crystal	symmetry	functional	result
Ge2BiSbSe5	Cm	DFT (LDA)	unit-cell volume 458.2 Å³; number of formula units Z 2; volume per atom 25.45 Å³
NaBiTi2O6	R3	DFT-r2SCAN	unit-cell volume (hexagonal axes, 30 atoms) 352.5 Å³
AgAu3In8	Pm-3m, no. 221	DFT-r2SCAN	unit-cell volume 286.2 Å³; number of atoms in the cell 12
titanium monosilicide	P63/mmc, no. 194	DFT-HSE06	unit-cell volume (4 atoms) 58.67 Å³; volume per atom 14.67 Å³
PdSn	P63/mmc, no. 194	DFT-HSE06	unit-cell volume 80.15 Å³; number of atoms in the cell 4
RbCrI3	P-1, no. 2	DFT-r2SCAN	unit-cell volume 425.1 Å³; number of formula units Z 2; volume per atom 42.51 Å³
SrCoNi3O8	R-3m, no. 166	DFT-HSE06	unit-cell volume (hexagonal axes) 477.5 Å³; number of atoms in the cell 39; volume per atom 12.24 Å³
AcCuF6	R-3m, no. 166	DFT-PBEsol	unit-cell volume (hexagonal axes, 24 atoms) 300.6 Å³
Sc4GeSe3	P2/c, no. 13	PET-MAD-S 1.6 (machine-learned potential)	unit-cell volume 331.7 Å³; number of formula units Z 2; volume per atom 20.73 Å³
W2NbIr	Ama2	DFT-r2SCAN	unit-cell volume (Z = 4) 256.0 Å³
Zr6NbN7	R-3, no. 148	DFT-PBEsol	unit-cell volume (hexagonal axes) 487.2 Å³; number of atoms in the cell 42
IrTe6Cl3	R-3c	r²SCAN+D4	unit-cell volume (hexagonal axes) 1768 Å³; number of atoms in the cell 60
GaInSb2Te6	Imm2, no. 44	SG4	unit-cell volume 576.9 Å³; number of formula units Z 2
TaNb2P3	Immm, no. 71	MACE-MPA-0 (machine-learned potential)	unit-cell volume 181.5 Å³; number of formula units Z 2
Co3Ni3Sn4Te2S2	Cm, no. 8	DFT-r2SCAN	unit-cell volume (Z = 2) 483.8 Å³; volume per atom 17.28 Å³
BiTa2S7	P-1	r²SCAN+rVV10	unit-cell volume 816.4 Å³; number of atoms in the cell 40; volume per atom 20.41 Å³
Ba2UCoO6	Fm-3m, no. 225	DFT-r2SCAN	unit-cell volume (40 atoms) 581.4 Å³
Mn5Al2C3	R-3m, no. 166	DFT-PBEsol	unit-cell volume (hexagonal axes, Z = 3) 304.5 Å³
VSn2TaO8	Immm, no. 71	MACE-MPA-0 (machine-learned potential)	unit-cell volume (Z = 4) 581.3 Å³
RuCu48Sn15	Fmm2, no. 42	DFT-r2SCAN	unit-cell volume (256 atoms) 3564 Å³
Ca2RhVO6	P4/mmm, no. 123	DFT-PBE	unit-cell volume (10 atoms) 115.4 Å³
Y3AlC3	Pmma, no. 51	r²SCAN+rVV10	unit-cell volume 249.6 Å³; number of atoms in the cell 14; volume per atom 17.83 Å³
BiRhBr6	C2, no. 5	r²SCAN+D3(BJ)	unit-cell volume 497.9 Å³; number of formula units Z 2
Cs2SiS3	C2/m, no. 12	DFT-r2SCAN	unit-cell volume 810.0 Å³; number of atoms in the cell 24; volume per atom 33.75 Å³